First-principles data

Compound; Space group; System; Method; Remark; Result
Pt(110) grown on InSb(110); -; -; r2SCAN+rVV10; this method failed a lab check: work of separation; work of separation 2.77 J m⁻²
sodium orthotantalate (Na3TaO4); #12; -; r²SCAN; -; V/N 12.1 A^3/atom
Sr3Mg7Pt4; #12; -; r²SCAN; -; "R at λ = 450 nm 55 %; R at λ = 550 nm 66 %; R at λ = 633 nm 67 %; R at λ = 650 nm 67 %"
Nb5W4Mn; #123; -; r²SCAN; -; "per-atom electron population of the occupied Nb(4d) states 4.3; barycentre of the filled part of the Nb 4d band referenced to the Fermi energy -2.19 eV; per-atom electron population of the occupied W(5d) states 4.9; barycentre of the filled part of the W 5d band referenced to the Fermi energy -2.06 eV; per-atom electron population of the occupied Mn(3d) states 5.7; barycentre of the filled part of the Mn 3d band referenced to the Fermi energy -2.06 eV"
LaH2(110) grown on Lu2Sn2O7(110); -; -; r2SCAN+rVV10; -; "minimum interfacial distance 2.17 Å; interface dipole Δ -1.60 eV"
CoC2N2S2; #12; -; rVV10; doubtful; lowest optical-branch frequency at the BZ center (negative for an imaginary mode) 51.36 cm⁻¹
IrCo3Ni4; #12; neutral antisite Co on the Ir sublattice, 32-site supercell, all Δμ = 0 relative to the elemental phases; LDA; doubtful: it includes the strain energy of another functional's geometry; formation energy E_f -0.04 eV
BaRhIrZn; #160; -; r²SCAN; -; "free-carrier plasma energy without interband screening 3.61 eV; minimum Drude plasma frequency over polarization directions 1.84 eV; lowest plasmon frequency 10.00 eV; solar absorptance α_s (opaque) 50 %; visible light transmittance of a 10 nm film 31 %; width of the photon-energy range with hyperbolic dispersion 0.00 eV"
C15H13BrO4; #2; -; HSE06; -; "calculated smallest direct gap 4.95 eV; calculated SOC-corrected band gap 4.88 eV"
YNi4Ga8; #139; -; r²SCAN; -; "color coordinate L* 77; CIE 1976 a* coordinate -2; CIELAB b* 1; chroma (C*_ab) 2"
NHS2O4F2; #4; -; r2SCAN+rVV10; -; "density of states effective mass for electrons 0.70 m_e; conduction band effective density of states N_c at 300 K 1.5e+19 cm⁻³; spacing of the two lowest CBs 0.96 eV; valence-band hole effective mass 17 m_e; hole DOS mass m_dh 13 m_e; N_v at 300 K 1.2e+21 cm⁻³"
Na7Ge3Se7; #2; -; HSE06; -; "calculated smallest direct gap 1.85 eV; calculated SOC-corrected band gap 1.81 eV"
amorphous Al2O3; -; interstitial F, mean over sites; r²SCAN; "the same calculation in HSE06 failed its lab check; a learned potential made the glass"; transition level ε(0/1-) measured from the VBM 0.17 eV
BaHf2O5; #12; interstitial Hf, defect formation energy minimized over growth conditions; r2SCAN with HSE06 band edges; further charges may be stable; "formation energy E_f of the defect with charge +4 for a Fermi level at the top of the valence band -13.77 eV; formation energy E_f of the defect with charge +3 for a Fermi level at the top of the valence band -9.71 eV; formation energy E_f of the defect with charge +2 for a Fermi level at the top of the valence band -5.55 eV"
K3YNb2O8; P-3m1; -; r²SCAN; -; calculated VBM–CBM gap 4.88 eV
Na2Zn2Si2O7; #40; -; r²SCAN; -; "barrier height for polarisation switching, upper bound 252 meV atom⁻¹; potential-well depth of the polar phase (upper limit) 212 meV atom⁻¹; E_nonpolar − E_polar 212 meV atom⁻¹"